First-principles data

1. monoclinic C4H8CuN2O6 (P21/c, monoclinic): r2SCAN+rVV10 effective mass of holes at an angle of 6° to [10−1] 15 m0, b-axis hole effective mass 16 m0, effective mass of holes at an angle of 8° to [101] 27 m0
2. trigonal AlSiP (P3m1, trigonal): r2SCAN meta-GGA in-plane (ab) hole effective mass 0.37 m0, hole effective mass along the c axis 3.9 m0
3. Na2Ge2S5 (Cmcm): r2SCAN meta-GGA hole effective mass along a 1.4 m0, hole effective mass along the c axis 1.4 m0, b-axis hole effective mass 8.0 m0
4. monoclinic KCdPS4 (P21/m, monoclinic): r2SCAN+rVV10 b-axis hole effective mass 0.49 m0, hole effective mass along a 9.1 m0, effective hole mass along the ab-plane normal 44 m0
5. trigonal NaMgSnCl6 (P-31c, trigonal): r2SCAN+rVV10 in-plane (ab) hole effective mass 11 m0
6. monoclinic SrAg2Te2 (C2/c, monoclinic): r2SCAN+rVV10 effective mass of holes at an angle of 8° to [101] 0.24 m0, b-axis hole effective mass 1.4 m0, effective mass of holes at an angle of 26° to [10−1] 1.6 m0
7. monoclinic Mn3Fe(PO4)4 (Pm, monoclinic): r2SCAN+U b-axis hole effective mass 0.60 m0, effective mass of holes in the [101] direction 20 m0, m_h at 26° to [100] 31 m0
8. monoclinic C12H6O2S2 (P21/c, monoclinic): r2SCAN+rVV10 b-axis hole effective mass 1.4 m0, m_h at 3° to [100] 2.9 m0
9. monoclinic C4H8ClF2NO2 (P21/c, monoclinic): r2SCAN+rVV10 hole effective mass along a 15 m0
10. rhombohedral Tl3TeO3F3 (R3m, rhombohedral): r2SCAN meta-GGA in-plane (ab) hole effective mass 7.6 m0, hole effective mass along the c axis 7.2 m0
11. orthorhombic RbBeAsO4 (Pna21, orthorhombic): r2SCAN meta-GGA hole effective mass along a 2.3 m0, b-axis hole effective mass 3.4 m0, hole effective mass along the c axis 13 m0
12. monoclinic C8H9N3O3 (P21, monoclinic): r2SCAN+rVV10 b-axis hole effective mass 2.3 m0, hole effective mass along a 4.0 m0
13. Cs2SrPu3O12 (R-3m): r2SCAN meta-GGA in-plane (ab) hole effective mass 7.7 m0
14. V2O3F3 (P1): r2SCAN+U effective mass of holes in the [10−1] direction 1.8 m0
15. monoclinic Na2LaScTe4 (P2/m, monoclinic): r2SCAN+rVV10 m_h at 3° to [100] 0.34 m0, b-axis hole effective mass 0.58 m0, hole mass 3° off the ab-plane normal 2.6 m0
16. orthorhombic Ac3CoO6 (Cmc21, orthorhombic): r2SCAN+U hole effective mass along the c axis 3.9 m0, b-axis hole effective mass 7.8 m0, hole effective mass along a 19 m0
17. monoclinic Ti(SO4)2·2H2O (P21/c, monoclinic): r2SCAN+rVV10 hole mass 17° off the ab-plane normal 3.1 m0, b-axis hole effective mass 5.3 m0, m_h at 17° to [100] 17 m0
18. monoclinic C8H6Cl2CuN2 (C2/m, monoclinic): r2SCAN+rVV10 b-axis hole effective mass 3.5 m0
19. trigonal InSbCl6 (P3, trigonal): r2SCAN+rVV10 in-plane (ab) hole effective mass 2.8 m0, hole effective mass along the c axis 1.3 m0
20. triclinic C12H6Cl2N4O5 (P-1, triclinic): r2SCAN+rVV10 effective mass of holes at an angle of 13° to [1−10] 3.0 m0, hole mass 18° off the ab-plane normal 10 m0
21. TlUSbO6 (Imma): r2SCAN meta-GGA b-axis hole effective mass 1.4 m0, hole effective mass along a 2.7 m0, hole effective mass along the c axis 4.9 m0
22. triclinic BaAsF5 (P-1, triclinic): r2SCAN meta-GGA m_h at 9° to [100] 6.3 m0, m_h* (8° from b*) 14 m0, hole mass 6° off the ab-plane normal 22 m0
23. La3MnAlS7 (P63): r2SCAN meta-GGA in-plane (ab) hole effective mass 5.2 m0, hole effective mass along the c axis 5.2 m0
24. monoclinic Cu2SnS2 (Pm, monoclinic): r2SCAN meta-GGA b-axis hole effective mass 0.51 m0, valence-band hole effective mass at an angle of 3° to c 0.82 m0, hole effective mass at 3° from the a* axis 6.2 m0